Fe2MoPt3 (P4/mmm), (110) surface, slab thickness = 7.6 Å; DFT (LDA); work function: 4.93 eV
WO2 (Fm-3m); r2SCAN+U; net magnetic moment: 0.67 μB/atom
IrMn3 (I4/mmm), (001)-plane biaxial strain: -1.2%; PBEsol+DMFT; largest lasting moment of a d shell in the paramagnet: 0.932 μB; largest instantaneous moment of a d shell: 2.243 μB; mass enhancement of the quasiparticles: 2.128
C8H21NO4Te (P-1); DFT (LDA) (remark: doubtful); mean electron effective mass: 2.38 m_e
MgAl2 (I41/amd), (103) surface, ending in MgAl2 over MgAl2, pattern: 2 of 2 that end so; DFT-r2SCAN; surface energy: 1.01 J/m2
Ti3Au2In (P4/mmm); DFT-HSE06 (remark: doubtful); largest spin moment on one atom: 0.870 μB
film of R-3m Ba3Nb2O8(0001) on Fm-3m ZrO2(111); r2SCAN+rVV10; work of separation: 0.65 J/m²; shortest distance across: 2.17 Å; interface dipole: -3.21 eV
BF7Sn2 (Pnma); r2SCAN+rVV10; field gradient Vzz (B): -0.072 ×10²¹ V/m²; field gradient's asymmetry (B): 0.38; quadrupole coupling size (B): 0.071 MHz; highest NQR line (B): 0.036 MHz
Cs3NaBe2F8 (P-3m1); DFT-r2SCAN; electron density of states mass: 0.49 m_e; effective density of conduction states at 300 K: 8.6e+18 per cm³; distance to the next conduction band: 0.94 eV; hole mass: 10 m_e; hole density of states mass: 14 m_e; effective density of valence states at 300 K: 1.3e+21 per cm³
Al2Ba3P4 (Pnma); r2SCAN+SOC; undoped conductivity over relaxation time (a, 900 K): 0.00076 ×10¹⁸ per Ω m s; undoped conductivity over relaxation time (b, 900 K): 0.00020 ×10¹⁸ per Ω m s; undoped conductivity over relaxation time (c, 900 K): 0.00021 ×10¹⁸ per Ω m s
Cs2NpSe4Y (P2/m); r2SCAN+rVV10; net magnetic moment: 0.00 μB/atom
BaS4SrTi (P21/m); r2SCAN+rVV10; elastic constant (C44): 17.6 GPa; elastic constant (C55): 27.3 GPa; elastic constant (C66): 4.8 GPa; elastic constant (C15): -17.0 GPa; elastic constant (C25): -1.0 GPa; elastic constant (C35): 7.3 GPa